First-principles data

kappa-phase Hf₉Mo₄Si; r2SCAN meta-GGA; DOS at the Fermi level: 0.60 per eV per atom
V₃Se₄ (space group #12); r2SCAN meta-GGA; DOS at the Fermi level: 0.11 per eV per atom
Cu₅Au₂Ge (space group #139); r2SCAN meta-GGA; DOS at the Fermi level: 0.29 per eV per atom
ordered Ba₀.₂Sr₀.₄Ca₀.₄ (space group #127); r2SCAN meta-GGA; DOS at the Fermi level: 0.96 per eV per atom